Simulation summary

Within r²SCAN+rVV10, C12H10CoN8 (P-1) is found to have a monolayer thickness between outermost atomic centers of 10.01 Å, an interlayer spacing in the crystal of 9.40 Å and a shortest distance between atoms in adjacent layers of 2.27 Å.

Gd2C2BrCl (Cm) was studied in r²SCAN+rVV10, where its monolayer thickness between outermost atomic centers equals 6.57 Å, its lattice strain on going from bulk to free-standing monolayer equals 0.0 %, its interlayer spacing in the crystal equals 9.60 Å and its shortest distance between atoms in adjacent layers equals 3.75 Å.

MnNi2Te6 (C2/m, no. 12) was studied in r²SCAN+rVV10, where its monolayer thickness between outermost atomic centers equals 3.15 Å, its interlayer spacing in the crystal equals 5.96 Å and its shortest distance between atoms in adjacent layers equals 3.71 Å.

Within r²SCAN+rVV10, CuZn(OH)3Cl (P21/m) is found to have a monolayer thickness between outermost atomic centers of 3.89 Å, an interlayer spacing in the crystal of 5.66 Å and a shortest distance between atoms in adjacent layers of 2.31 Å.

Mn2ZnO8 (P-3, no. 147) was studied in r²SCAN+rVV10, where its monolayer thickness between outermost atomic centers equals 6.60 Å, its lattice strain on going from bulk to free-standing monolayer equals -0.5 %, its interlayer spacing in the crystal equals 6.82 Å and its shortest distance between atoms in adjacent layers equals 2.88 Å.

Within r²SCAN+rVV10, MnCo2Se6 (C2/m, no. 12) is found to have a monolayer thickness between outermost atomic centers of 3.02 Å, an interlayer spacing in the crystal of 5.76 Å and a shortest distance between atoms in adjacent layers of 3.52 Å.

Within r²SCAN+rVV10, Bi2IrSe4Cl (C2/m) is found to have a monolayer thickness between outermost atomic centers of 3.03 Å, an interlayer spacing in the crystal of 4.15 Å and a shortest distance between atoms in adjacent layers of 3.29 Å.

Ba(AsF6)2 (P1) was studied in r²SCAN+rVV10, where its monolayer thickness between outermost atomic centers equals 7.52 Å, its interlayer spacing in the crystal equals 9.14 Å and its shortest distance between atoms in adjacent layers equals 2.80 Å.

Ca3Cu2O4Br2 (I4/mmm) was studied in r²SCAN+rVV10, where its monolayer thickness between outermost atomic centers equals 9.06 Å, its lattice strain on going from bulk to free-standing monolayer equals -0.2 %, its interlayer spacing in the crystal equals 11.71 Å and its shortest distance between atoms in adjacent layers equals 3.83 Å.

Within r²SCAN+rVV10, Ca2IBr3 (P-3m1) is found to have a monolayer thickness between outermost atomic centers of 3.80 Å, a lattice strain on going from bulk to free-standing monolayer of 0.0 %, an interlayer spacing in the crystal of 6.56 Å and a shortest distance between atoms in adjacent layers of 4.00 Å.

Within r²SCAN+rVV10, Co2Te2BrCl (Pmm2, no. 25) is found to have a monolayer thickness between outermost atomic centers of 5.41 Å, a lattice strain on going from bulk to free-standing monolayer of -0.2 %, an interlayer spacing in the crystal of 7.29 Å and a shortest distance between atoms in adjacent layers of 3.67 Å.

Ba4RhP (C2/m) was studied in r²SCAN+rVV10, where its monolayer thickness between outermost atomic centers equals 3.26 Å, its interlayer spacing in the crystal equals 7.61 Å and its shortest distance between atoms in adjacent layers equals 5.02 Å.

Within r²SCAN+rVV10, Tc2CaO8 (P-3m1, no. 164) is found to have a monolayer thickness between outermost atomic centers of 7.06 Å, a lattice strain on going from bulk to free-standing monolayer of -2.0 %, an interlayer spacing in the crystal of 4.94 Å and a shortest distance between atoms in adjacent layers of 3.16 Å.